First-principles data

Q: What does HSE06, corrected for spin-orbit coupling give for SbSeI (Pnma)?
A: The calculated band gap is 1.9 eV.
In the lab, it shows an optical gap of 1.63 eV (optical absorption).

Q: What does r2SCAN+U, an upper bound give for ordered W0.125Mo0.875O3 (P1)?
A: The depth of the polar well is 90.8 meV per atom and the barrier to reversing the polarisation is 90.8 meV per atom.